## MgCd2Zn2Te5 (Imm2)
r2SCAN meta-GGA results
lowest zone-center optical phonon frequency (negative if imaginary): 31.33 cm⁻¹
average electronic part of the relative permittivity: 7.051
polarization-averaged long-wavelength refractive index: 2.655

## GePbC3 (R-3m)
rVV10 results
lowest zone-center optical phonon frequency (negative if imaginary): -126.5 cm⁻¹

## RbNa2TaSe4 (I-42m)
DFT (PBEsol) results
lowest zone-center optical phonon frequency (negative if imaginary): 40.50 cm⁻¹
average electronic part of the relative permittivity: 4.431
polarization-averaged long-wavelength refractive index: 2.105
birefringence (ne − no): 0.019

## TaTi2AlB (P4/mmm)
DFT (PBEsol) results
lowest zone-center optical phonon frequency (negative if imaginary): 145.6 cm⁻¹

## Si4GeC3 (P-43m)
r2SCAN meta-GGA results
lowest zone-center optical phonon frequency (negative if imaginary): 216.4 cm⁻¹

## Co2Pd3Mn4 (C2/m)
PET-OMat-S (machine-learned potential) results
lowest zone-center optical phonon frequency (negative if imaginary): 97.20 cm⁻¹

## BaBiAsO6 (P312)
DFT (PBEsol) results
lowest zone-center optical phonon frequency (negative if imaginary): 89.30 cm⁻¹
average electronic part of the relative permittivity: 4.229
polarization-averaged long-wavelength refractive index: 2.056
birefringence (ne − no): -0.330

## chalcopyrite AgAlS2 (I-42d)
r2SCAN meta-GGA results
lowest zone-center optical phonon frequency (negative if imaginary): 36.36 cm⁻¹
average lattice thermal conductivity at 300 K: 1.223 W m⁻¹ K⁻¹
lattice contribution to the thermal conductivity normal to the c axis at 300 K: 1.257 W m⁻¹ K⁻¹
c-axis κ_lat at 300 K: 1.157 W m⁻¹ K⁻¹
direction-averaged lattice contribution to the thermal conductivity at 300 K with every element isotopically pure: 1.228 W m⁻¹ K⁻¹

## CsHg2InSe4 (I222)
DFT (PBEsol) results
lowest zone-center optical phonon frequency (negative if imaginary): 21.97 cm⁻¹
average electronic part of the relative permittivity: 6.189
polarization-averaged long-wavelength refractive index: 2.488

## LaTaN2O (P3221)
MACE-MPA-0 (machine-learned potential) results
lowest zone-center optical phonon frequency (negative if imaginary): -112.3 cm⁻¹

## NaTlS (P4/nmm)
vdW-DF2 results
lowest zone-center optical phonon frequency (negative if imaginary): 42.14 cm⁻¹

## In3Al2P5 (I-4m2), +2% biaxial strain in the (001) plane, other dimensions held
r2SCAN meta-GGA results
lowest zone-center optical phonon frequency (negative if imaginary): 60.27 cm⁻¹
average electronic part of the relative permittivity: 8.820
polarization-averaged long-wavelength refractive index: 2.970